Calculated properties

crystal; symmetry; case; method; result
Sr(ClO₄)₂·9H₂O; Cmcm; -; r2SCAN+rVV10 shifted to the HSE06 gap; "refractive index at long wavelengths 1.52; electronic permittivity 2.32; refractive index at 589 nm 1.53; birefringence at long wavelengths 0.004; birefringence at 589 nm 0.004; Abbe number 83"
CuAu-ordered In₀.₅Ga₀.₅P(001) surface; P-4m2; terminated by a half-occupied layer of Ga, with P beneath, from the bulk band edges; r²SCAN; surface ionization energy 5.14 eV